DFT results

When an isolated Cu impurity in Ir$_3$Ba$_2$O$_9$ (I23, cubic) is calculated with r2SCAN (remark: it replaces Ir), the heat of solution ΔH$_{sol}$ at the solubility limit is 1.11 eV, the volume difference relative to the pure host is -1.5 Å³ per solute atom and the solute magnetic moment is 0.6 Bohr magnetons.
We ran r2SCAN on dilute Ba on the Y site in AlB2-type YB$_2$ and found that its heat of solution ΔH$_{sol}$ at the solubility limit is 4.86 eV and its volume difference relative to the pure host is 8.9 Å³ per solute atom.
When dilute O on the N site in ZrScN$_2$ (P4/mmm, tetragonal) is calculated with r2SCAN, the heat of solution ΔH$_{sol}$ at the solubility limit is 0.24 eV and the volume difference relative to the pure host is -0.1 Å³ per solute atom.
When an isolated Te impurity in C14 Fe$_2$Ta is calculated with r2SCAN (remark: it replaces Fe), the heat of solution ΔH$_{sol}$ at the solubility limit is 1.50 eV and the volume difference relative to the pure host is 8.2 Å³ per solute atom.
When an isolated Cr impurity in C38-type AlMnGe is calculated with r2SCAN (remark: it replaces Mn), the heat of solution ΔH$_{sol}$ at the solubility limit is -0.02 eV, the volume difference relative to the pure host is 0.6 Å³ per solute atom and the solute magnetic moment is 1.8 Bohr magnetons.
When an isolated Bi impurity in AlTi$_2$C MAX phase is calculated with r2SCAN (remark: it replaces Al), the heat of solution ΔH$_{sol}$ at the solubility limit is -0.55 eV and the volume difference relative to the pure host is 3.8 Å³ per solute atom.
When an isolated W impurity in η2-AlCu (C2/m, monoclinic) is calculated with r2SCAN (remark: it replaces Cu), the heat of solution ΔH$_{sol}$ at the solubility limit is 1.54 eV and the volume difference relative to the pure host is 9.4 Å³ per solute atom.
We ran r2SCAN on an isolated Bi impurity in Pd$_4$Li$_{15}$ (I$\bar{4}$3d, cubic) (remark: it replaces Pd) and found that its heat of solution ΔH$_{sol}$ at the solubility limit is 0.50 eV and its volume difference relative to the pure host is 18.7 Å³ per solute atom.